Calculations on F on O's site in In3PO4 (P63) (site 6c at 0.13 0.55 0.62) with r2SCAN with HSE06 band edges yield a zero-phonon line (ZPL) for hole capture at q = 0 of 1.03 eV, a reorganisation energy λ for hole capture by a centre of charge 0 of 0.41 eV, an average phonon energy for hole capture in charge state 0 of 25 meV, a Huang–Rhys factor (lower bound) for hole capture in the 0 charge state of 16.6, a classical barrier for nonradiative hole capture in charge state 0 of 0.23 eV and an emission peak energy for radiative hole capture in charge state 0 of 0.62 eV.
Calculations on fluorine incorporated on the oxygen sublattice (F_O) in SrSnSi3O9 (P-6c2) (site 12l at 0.09 0.4 0.11) with r2SCAN with HSE06 band edges yield a zero-phonon line (ZPL) for hole capture at q = -1 of 4.29 eV, a reorganisation energy λ for hole capture by a centre of charge -1 of 2.62 eV, an average phonon energy for hole capture in charge state -1 of 47 meV, a classical barrier for nonradiative hole capture in charge state -1 of 0.27 eV, an emission peak energy for radiative hole capture in charge state -1 of 1.67 eV and an emission bandwidth at 300 K for hole capture by a center of charge -1 of 0.97 eV.
Calculations on an oxygen monovacancy (V_O) in potassium monouranate (K2UO4) (I4/mmm) (site 4e at 0 0 0.15) with r2SCAN with HSE06 band edges (remark: further charges may be stable) yield a zero-phonon line for electron capture in charge state +2 of 2.02 eV, a Franck–Condon shift for electron capture at charge +2 of 0.76 eV, a classical barrier for nonradiative electron capture in the +2 charge state of 0.52 eV and an emission peak energy for radiative electron capture in charge state +2 of 1.26 eV.
With r2SCAN with HSE06 band edges, we obtain for Mn on Ga's site in GaAlN2 (I-42d) a zero-phonon line (ZPL) for hole capture at q = -1 of 2.37 eV, a reorganisation energy λ for hole capture by a centre of charge -1 of 0.60 eV, an average phonon energy for hole capture in charge state -1 of 72 meV, a Huang–Rhys factor (lower bound) for hole capture in the -1 charge state of 8.3 and an emission peak energy for radiative hole capture in charge state -1 of 1.78 eV.
With r2SCAN with HSE06 band edges, we obtain for gallium incorporated on the beryllium sublattice (Ga_Be) in wurtzite beryllium selenide a zero-phonon line (ZPL) for hole capture at q = 0 of 2.91 eV, an average phonon energy for hole capture in charge state 0 of 32 meV and an emission peak energy for radiative hole capture in charge state 0 of 2.36 eV.
Calculations on interstitial O in M-YTaO4 (C2/c) with r2SCAN with HSE06 band edges yield a zero-phonon line (ZPL) for hole capture at q = -1 of 2.93 eV, a reorganisation energy λ for hole capture by a centre of charge -1 of 2.08 eV, an average phonon energy for hole capture in charge state -1 of 29 meV, a Huang–Rhys factor (lower bound) for hole capture in the -1 charge state of 71.0, a classical barrier for nonradiative hole capture in charge state -1 of 0.09 eV and an emission peak energy for radiative hole capture in charge state -1 of 0.85 eV.
Calculations on aluminum incorporated on the silicon sublattice (Al_Si) in BaY4Si5O17 (P21/m) (site 2e at 0.06 0.25 0.78) with r2SCAN with HSE06 band edges (remark: further charges may be stable) yield a zero-phonon line for electron capture in charge state 0 of 5.26 eV, a Franck–Condon shift for electron capture at charge 0 of 1.35 eV, a mean phonon energy of the q → q − 1 electron-capture transition with q = 0 of 67 meV, a HR factor S, lower limit (e⁻ capture, charge state 0) of 20.2, a classical barrier for nonradiative electron capture in the 0 charge state of 2.81 eV and an emission peak energy for radiative electron capture in charge state 0 of 3.90 eV.
Calculations on a chlorine self-interstitial (Cl_i) in tungstyl chloride (WO2Cl2) (Pmc21) with r2SCAN+rVV10 with HSE06 band edges (remark: further charges may be stable) yield a zero-phonon line (ZPL) for hole capture at q = -1 of 2.89 eV, a reorganisation energy λ for hole capture by a centre of charge -1 of 0.38 eV, an average phonon energy for hole capture in charge state -1 of 32 meV, a classical barrier for nonradiative hole capture in charge state -1 of 4.15 eV, an emission peak energy for radiative hole capture in charge state -1 of 2.51 eV and an emission bandwidth at 300 K for hole capture by a center of charge -1 of 0.35 eV.